First-principles data

Formula  Symmetry  System  Method  Remark  Result  measured
B2CS  I-42d  -  r2SCAN  without LO-TO splitting  highest Γ-point phonon frequency 1012 cm^-1  -
rhombohedral InAl3BAs5  R3m, #160  -  r2SCAN+SOC  doubtful: it includes the strain energy of another functional's geometry  ΔH_f -0.30 eV per atom  -
monoclinic YWN3  C2/c, #15  N_W center  r2SCAN with HSE06 band edges  -  number of unpaired electrons in the +3 charge state 0.00; number of unpaired electrons in the +1 charge state 0.00; number of unpaired electrons in the 0 charge state 1; number of unpaired electrons in the -1 charge state 0.00  -
monoclinic Sc2Nb4Sn3C3  C2/c, #15  -  r2SCAN  -  Sc 3d partial density of states at the Fermi level per eV per Sc atom 0.42; Nb 4d partial density of states at the Fermi level per eV per Nb atom 0.81; Sn 5s partial density of states at the Fermi level per eV per Sn atom 0.038; Sn 5p partial density of states at the Fermi level per eV per Sn atom 0.21; C 2p partial density of states at the Fermi level per eV per C atom 0.086  -
D023 MgAg3  I4/mmm, #139  -  r2SCAN+rVV10  -  near-Fermi-level density of states (DOS, window half-width ≈ 0.2 eV) 0.235 states/eV per atom  -
cubic calcium gallium germanium garnet  Ia-3d, #230  -  r2SCAN  -  first-order pressure coefficient of the electronic gap 50.8 meV/GPa; calculated band gap volume deformation potential -7.52 eV; calculated derivative of the smallest direct gap with respect to ln V -7.52 eV; bulk modulus of elasticity 148 GPa  bulk modulus 165 GPa (garnet, single crystal, from measured elastic constants, Brillouin scattering)
Im-3m V(100) on a Pm-3m SrHg(100) substrate  -  -  r2SCAN+rVV10  -  interface separation energy 2.18 J m⁻²; d_min (film–substrate) 2.63 Å; contact potential across the interface 0.0563 eV  -
tetragonal SmSF  P4/nmm, #129  T/K = 300  r2SCAN  -  phonon frequency below which 50% of the heat is carried 67 cm^-1; phonon frequency below which 90% of the heat is carried 196 cm^-1  -
Ga2SnI6  R3  In substituting for Sn, 1 in 4  r2SCAN+D3(BJ)  -  lattice constant a 7.370 Å; c lattice constant 23.18 Å; avg. dopant–NN distance (6 neighbors) 3.190 Å; change in cell volume per atom -0.462 %  -
a-Co0.58B0.33Mn0.09  -  -  r2SCAN  a learned potential made the glass  gravimetric density 7.715 g/cm³; average CN 11.785; mean bond length 2.346 Å; energy of formation -0.066 eV per atom  -
monoclinic Mg6AuZn5  P2/m, #10  -  r2SCAN  -  electronic DOS at the Fermi energy 0.27 per eV per atom  -
triclinic BOS  P1, #1  -  r2SCAN+rVV10  -  electron effective mass along [100] 0.14 m₀; electron effective mass at 2° from [01−1] 10 m₀; electron effective mass at 4° from [1−1−1] 38 m₀  -
monoclinic Tl2AgTaS4  P21/c, #14  -  r2SCAN+rVV10 shifted to the HSE06 gap  -  long-wavelength limit of the optical refractive index n_∞ 2.62; high-frequency dielectric constant 6.87; n at 589 nm 2.86; long-wavelength refractive-index anisotropy 0.055; birefringence at a wavelength of 589 nm 0.108; Abbe number (ν_d) 7.7  -
orthorhombic silicon phosphide  -  T/K = 600  r2SCAN+rVV10  -  median group velocity v_g of the heat carriers in the direction of maximum thermal conductivity 3.4 km s⁻¹; median lifetime of the phonons responsible for heat conduction along the easiest heat-flow direction 16 ps  -
tetragonal BaSrMo2O6  P4/mmm, #123  -  r2SCAN  -  volumetric mass density 6.55 g/cm³; signed distance to the hull of all other phases (positive above) -1 meV atom⁻¹; energy of cohesion 5.85 eV per atom; Fermi-level density of states 0.29 per eV per atom  -
orthorhombic Ba2Mg3In5  Ibam, #72  -  r2SCAN  -  electronic DOS at the Fermi energy 0.37 per eV per atom  -